Within HSE06, Yb₂Ba₃O₅Cl₂ (I4/mmm, tetragonal) is found to have a theoretical least direct gap of 4.94 eV.

Experimentally, unstrained CuGaSe2 (I-42d) has a band gap of 1.68 eV (bulk). chalcopyrite copper gallium selenide (+1% biaxial strain in (100), no Poisson relaxation) was studied in HISS, where its theoretical smallest direct gap equals 1.889 eV, its energy relative to the unstrained cell equals 2.061 meV/atom and its mean in-plane stress, positive in tension equals 1.479 GPa.

Within r2SCAN, AgSiBO₄ (I-4, tetragonal) is found to have a volume of 11.2 Å³ per atom.

Within r2SCAN, BaSc2(P2O7)2 (P-1) is found to have an energy above hull of 0.0 meV/atom, a cohesive energy of 6.01 eV/atom and a density of 3.15 g/cm³.

In₂Ag₃La (Cmmm, orthorhombic) was studied in PBEsol, where its volume equals 21.9 Å³ per atom.

Within r2SCAN, Au₂AgY (Pmmn, orthorhombic) is found to have a plasma frequency of 5.10 eV, a rms Fermi velocity of 7.05 ×10⁵ m/s, a resistivity times mean free path of 14.4 ×10⁻¹⁶ Ω m², a lowest plasma frequency of 4.58 eV, a highest plasma frequency of 5.41 eV and a resistivity times mean free path along best axis of 12.8 ×10⁻¹⁶ Ω m².

single-layer BiOCl contacted by ZrSiS was studied in r2SCAN+rVV10 with HSE06 band edges (remark: this method failed a lab check: a barrier's change between two contacts, against spectra), where its hole barrier equals 3.37 eV.

IrNi₃Mg₂ (R-3m, rhombohedral) was studied in r2SCAN, where its magnetisation equals 0.066 T and its spin polarisation at Fermi level equals 6 %.

ordered In₂S₂Te₀.₅Se₀.₅ (Imm2, orthorhombic) was studied in LDA (remark: doubtful: it includes the strain energy of another functional's geometry), where its formation energy equals -0.50 eV per atom.

1T-hafnium disulphide (P-3m1, trigonal) was studied in r2SCAN + spin-orbit coupling (remark: The undoped crystal's own electrons and holes change the coefficient by 10 μV/K or more up to 10¹⁸ per cm³ at 900 K, and the second set's often at heavier doping and lower temperature too. Those values hang on the gap, and on giving electrons and holes the same relaxation time. r2SCAN usually makes a gap too narrow. HSE06 gives these bands a gap of 1.84 eV), where its undoped Seebeck coefficient with scattering by density of states (600 K) equals 174 μV/K and its undoped Seebeck coefficient with scattering by density of states (900 K) equals 154 μV/K.

Holes in AsS2 (P21) was studied in r2SCAN + spin-orbit coupling, where its highest power factor over relaxation time (300 K) equals 5.7 ×10¹⁰ W/(m K² s), its highest power factor over relaxation time (600 K) equals 14 ×10¹⁰ W/(m K² s) and its highest power factor over relaxation time (900 K) equals 19 ×10¹⁰ W/(m K² s).

Within MS2, PbPd₅P (P4/mmm, tetragonal) is found to have a formation energy of -0.40 eV per atom.

MoNb₄Co₂Se₁₂ (C2/m, monoclinic) was studied in r2SCAN+rVV10, where its volume equals 21.4 Å³ per atom.

MgAgAl (Imma) was studied in r2SCAN, where its states at the Fermi level per eV per atom of its element (Ag 4d) equals 0.035 and its states at the Fermi level per eV per atom of its element (Al 3p) equals 0.27.

Within r2SCAN, Ge₁₀SiC (Cm, monoclinic) is found to have a density of states within about 0.4 eV of the Fermi level of 0.081 states/eV per atom.

Within r2SCAN+rVV10, Pnma LaCrO3(001) on R-3c LaAlO3(10-14) is found to have a work of separation of 3.87 J/m², a shortest distance across of 1.89 Å and an interface dipole of -0.122 eV.

Within PBEsol, Pb₅SnSe₆ (P-31m, trigonal) is found to have a lowest optical phonon at the zone centre (negative if imaginary) of -28.90 cm⁻¹.

Within r2SCAN, Ca3IrCu (Pmmn) is found to have an interband ε2 (0.5 eV) of 52, an interband ε2 (0.75 eV) of 41, an interband ε2 (1 eV) of 29, an interband ε2 (1.25 eV) of 18, an interband ε2 (1.5 eV) of 14 and an interband ε2 (2 eV) of 12.

Ge₂ON₂ (Cmc2₁, orthorhombic) was studied in r2SCAN, where its field gradient Vzz (O) equals 11.6 ×10²¹ V/m², its field gradient's asymmetry (O) equals 0.61, its quadrupole coupling size (O) equals 7.20 MHz and its highest NQR line (O) equals 2.03 MHz.

Within r2SCAN shifted to the HSE06 gap, Ba₃Sb₂O₆ (C2/m, monoclinic) is found to have a refractive index at long wavelengths of 2.17, an electronic permittivity of 4.69, a refractive index at 589 nm of 2.35, a birefringence at long wavelengths of 0.096, a birefringence at 589 nm of 0.296 and an onset of direct absorption at 1 per μm of 2.10 eV.

The (110) surface of Sr2CoAuN (P4/mmm) (ending in half a plane of Sr over CoAuN) was studied in r2SCAN, where its outer atoms move out from slab middle (Sr) equals -0.17 Å.

Within r2SCAN+rVV10, CdLaNaCl₆ (P-31c, trigonal) is found to have a quadrupole coupling size (La) of 24.4 MHz, a highest NQR line (La) of 5.23 MHz, a field gradient Vzz (Cd) of 0.31 ×10²¹ V/m², a field gradient's asymmetry (Cd) of 0.00, a field gradient Vzz (Cl) of 5.92 ×10²¹ V/m² and a field gradient's asymmetry (Cl) of 0.99.

In₂MgBaGe (Imm2, orthorhombic) was studied in r2SCAN, where its wavelength (dip in reflectance) equals 620 nm and its reflectance (dip in reflectance) equals 51 %.

Within DD-r2SCANH, WPbO₅ (Cm, monoclinic) is found to have a theoretical band gap of 2.08 eV.

P6₃/mmc Co(0001) on top of Pm-3m MgPd(111) was studied in r2SCAN+rVV10, where its work of separation equals 2.97 J/m², its shortest distance across equals 2.52 Å and its contact potential equals 0.379 eV.

When GeO2 (amorphous) is measured, the formation enthalpy is -540 kJ/mol. Within r2SCAN, germania (Fdd2, orthorhombic) is found to have a formation energy of -1.66 eV per atom.

The point defect F_O in C₅H₅AgClN₃O₃ (P2₁2₁2, orthorhombic) (on the 4c site with fractional coordinates (0.13, 0.4, 0.53)) was studied in r2SCAN+rVV10 with HSE06 band edges, where its zero phonon line (electron capture at charge 0) equals 2.49 eV, its relaxation energy (electron capture at charge 0) equals 1.02 eV, its mean phonon energy (electron capture at charge 0) equals 101 meV, its classical barrier to nonradiative capture (electron capture at charge 0) equals 0.53 eV, its emission peak if radiative (electron capture at charge 0) equals 1.47 eV and its emission width at 300 K (electron capture at charge 0) equals 0.77 eV.

Within HSE06, AgRaF₄ (I4/mcm, tetragonal) is found to have a theoretical least direct gap of 3.14 eV and a theoretical band gap with spin-orbit coupling of 2.96 eV.

The (10-12) surface of ScPo (P63/mmc) was studied in r2SCAN, where its work function equals 3.08 eV.

Within r2SCAN+rVV10, BiCd₄O₁₀B₃ (Cm, monoclinic) is found to have a density of 6.50 g/cm³, an energy above competing phases of 2 meV/atom and a cohesive energy of 4.95 eV/atom.

AgLiSiF₆ (P-31c, trigonal) was studied in r2SCAN, where its electron mass (in the ab plane) equals 0.70 m_e and its electron mass (along c) equals 0.61 m_e.

Y7Ta3O18 (P-1) was studied in r2SCAN, where its theoretical least direct gap equals 3.62 eV and its theoretical band gap with spin-orbit coupling equals 3.43 eV.